Simulation summary

## RbK2YbV2O8 [P-3m1]
r2SCAN results
total magnetic moment: 1.00 μB per formula unit

## Ta2VBi [Cm]
r²SCAN+rVV10 results
net magnetisation: 0.00 μB per formula unit

## CrSiS3 [C2/m]
r²SCAN+rVV10 results
total spin moment: 0.00 μB/formula unit

## Mn2Ag2AsS6 [C2/c]
PBEsol results
remark: doubtful: the cells may differ in a second way, such as a distortion that only some of them made, so their differences needn't come from the stated change; another spin order may be lower
total spin moment per formula unit: 4.55 μB

## NaBaScH6 [P-6]
r²SCAN+rVV10 results
net moment: 0.00 μB/formula unit

## 1T-niobium ditelluride [P-3m1]
rev-vdW-DF2 results
total magnetic moment: 0.00 μB per formula unit

## Mg31SnO32 [Pm-3m]
r2SCAN results
magnetic moment per formula unit: 0.00 μB

## MgZn3Se4 [I-42m]
HSEsol results
total magnetic moment: 0.00 μB/formula unit